Simulation summary

Y4Fe2InGe4 (space group C2/m) by DFT (r2SCAN) → Drude plasma frequency 2.01 eV, Fermi-surface rms average of vF 2.84 ×10⁵ m/s, ρλ 37.4 ×10⁻¹⁶ Ω m², smallest intraband plasma frequency 1.84 eV, largest principal value of ωp 2.09 eV, ρλ product along the best axis 34.1 ×10⁻¹⁶ Ω m²
Pt7ZnGe2 (space group I4/mmm) by DFT (r2SCAN) → absorptive part of the interband relative permittivity at 0.5 eV 112, absorptive part of the interband relative permittivity at 0.75 eV 56, absorptive part of the interband relative permittivity at 1 eV 37, absorptive part of the interband relative permittivity at 1.25 eV 57, absorptive part of the interband relative permittivity at 1.5 eV 32, absorptive part of the interband relative permittivity at 2 eV 25
Al2O3-HfO2 glass (molar ratio 37.9:62.1) by DFT (r2SCAN) (remark: a learned potential made the glass) → static relative permittivity 13.495
Ru2Si on Si(110), with segregated O by r2SCAN with HSE06 band edges (remark: this method failed its lab check) → Ec − EF at the interface 0.69 eV, EF − Ev at the interface 0.43 eV
Nb2Cr3Ir (space group P63/mmc) by r2SCAN + SOC → orbital moment μL of Nb for spins parallel to the c axis 0.000 Bohr magnetons, orbital moment μL of Nb with magnetisation parallel to [120] 0.002 Bohr magnetons
SrIr2 (space group P63/mmc) by DFT (r2SCAN) → electric field gradient Vzz at Sr 0.35 ×10²¹ V/m², η of the EFG at Sr 0.00, Sr quadrupolar coupling magnitude 2.56 MHz, position of the highest-frequency peak in the strontium NQR spectrum 0.427 MHz
SrCa2BiN (space group P4/mmm), at 300 K by r2SCAN+rVV10 → lattice thermal conductivity κL 4.3 W m⁻¹ K⁻¹, lattice thermal conductivity κl in the absence of isotopic disorder 4.4 W m⁻¹ K⁻¹, lattice contribution to the thermal conductivity with 100 nm grains 3.4 W m⁻¹ K⁻¹, thermal diffusivity due to phonons 2.8 mm²/s, CV/V 1.55 MJ/(m³ K), mode-heat-capacity-weighted average anharmonic linewidth as a percentage of frequency 2.2
Na4In3NpS8 (space group R-3m) by DFT (r2SCAN) → formation energy -1.28 eV atom⁻¹
Hf4VSn3 (space group I4/mcm) by DFT (r2SCAN) → largest magnetic moment from the spin density integrated over an atomic sphere 1.92 Bohr magnetons
orthorhombic lanthanum gallium oxide (space group Pnma), La-site Mg (MgLa) by DD-RSH-CAM → charge-state transition level (+/−) referenced to the VBM 1.67 eV, charge-state transition level (+/−) under the CBM 4.80 eV
Na2SnBr4 (space group Cmmm) by DFT (r2SCAN) (remark: doubtful) → reciprocal of the direction-averaged inverse hole effective mass 1.346 mₑ
Cu3CoPt2Ni2 (space group Pmmm) by PET-OMat-S (machine-learned potential) → modulus of rigidity (Hill average) 67.79 GPa, VRH Young's modulus 180.7 GPa, Poisson's ratio (Hill) 0.333, longitudinal wave velocity of the polycrystalline aggregate 4.636 km/s, polycrystalline shear wave velocity 2.322 km/s, Debye temperature from elastic wave velocities 334.1 K
Gd3O4 (space group Pnma) by DFT (r2SCAN) → cell volume per atom 14.1 Å³/atom
CaCeH5 (space group I41md) by hybrid DFT (HSE06) → calculated direct gap Eg^dir 1.49 eV
Cu2GaS3 (space group Cc), neutral Cu vacancy (VCu) by DFT (r2SCAN) → M_tot(with vacancy) − M_tot(pristine) 0.00 Bohr magnetons
Pr2Nb2O7Cl2 (space group C2/m) by r2SCAN shifted to the HSE06 gap (remark: 4f levels left out) → direct-transition absorption onset at α = 1 × 10⁴ cm⁻¹ 4.14 eV, calculated offset of the absorption onset above the band gap 0.14 eV, direct-transition absorption onset at α = 10 × 10⁴ cm⁻¹ 4.85 eV, direct absorption coefficient at 589 nm 0.00 per μm, ideal solar cell efficiency η (thickness L = 0.5 μm, direct absorption) 0.0 %
HfTi2N3 (space group C2/m), +1% biaxial strain in the (010) plane, other dimensions held by SCAN → calculated band gap 0.00 eV
Ca3MoO5 (space group Pnma) by DFT (r2SCAN) → magnetic moment per atom 0.00 Bohr magnetons per atom
RbAg3S2 (space group C2/m) by DFT (r2SCAN) → effective mass of holes in the b direction 0.34 mₑ, hole effective mass at 26° from the normal to the ab plane 2.7 mₑ, effective mass of holes at an angle of 4° to [10−1] 7.1 mₑ
CeCmO4 (space group R-3m) by DFT (r2SCAN) → formation energy -3.36 eV atom⁻¹
NaAg(CO3)2 (space group R-3) by DFT (r2SCAN) → calculated direct gap Eg^dir 0.75 eV
YSi (space group P21/m) by HSEsol → calculated band gap 0.00 eV [experiment: YSi (Cmcm): band gap 0 eV (metallic, no gap)]
Mg2ZrTaN4 (space group P2/m) by SevenNet-0 (machine-learned potential) → frequency of the lowest Γ-point optical mode (negative values denote imaginary frequencies) 95.35 cm⁻¹
AmCl4 (space group P-1) by r2SCAN+rVV10 → hull distance 60 meV atom⁻¹, energy of cohesion 3.48 eV atom⁻¹, ρ_calc 4.55 g/cm³, heat of formation with spin-orbit effects included -1.925 eV atom⁻¹
CaF2-type platinum dialuminide, under uniaxial strain of -2.4% in the [001] direction by HSE12s → frequency of the lowest Γ-point optical mode (negative values denote imaginary frequencies) 238.4 cm⁻¹
PbNi2GeO6 (space group R3) by r2SCAN+U → electron DOS effective mass 0.28 mₑ, Nc at 300 K 3.7e+18 cm^-3, energy offset of the next same-spin conduction band 3.35 eV, opposite-spin CB edge relative to the overall CB minimum 0.00 eV, effective mass of holes 7.6 mₑ, hole DOS effective mass 14 mₑ
CoPtSi4 (space group P4/mmm) by DFT (PBEsol) → frequency of the lowest Γ-point optical mode (negative values denote imaginary frequencies) 133.6 cm⁻¹, 300 K lattice-scattering resistivity in the basal plane 12.64 uOhm cm, 300 K lattice-scattering resistivity along c 17.97 uOhm cm, total EPC strength λ 0.333, electronic MFP λe (T = 300 K) 12.74 nm
Cs3Ba2PuO6 (space group C2/m) by r2SCAN+U → spin splitting between the valence band edges 0.75 eV, CBM offset between the two spin channels 0.39 eV
Ni4Ag5 (space group I4/mmm) by DFT (PBEsol) (remark: without LO-TO splitting) → highest optical phonon frequency at Γ 251 cm⁻¹
half-Heusler TiIrAs (space group F-43m) by hybrid DFT (HSE06) → formation energy -1.08 eV atom⁻¹
Hf18.18N18.18O45.45Si18.18 glass, interstitial O (O_i), average over sites by hybrid DFT (HSE06) (remark: this method failed its lab check in oxides; a learned potential made the glass) → effective Hubbard U in charge state 0 1.46 eV, effective Hubbard U in charge state -1 -0.97 eV
CsCrP2Se5S2 (space group C2) by r2SCAN+rVV10 → AFM–PM transition temperature TN 6.5 K, mean-field critical temperature 20 K, Weiss constant θ -28 K, energy width of the spin-wave spectrum 4.1 meV, spin-wave velocity along the fastest direction 3.1 km/s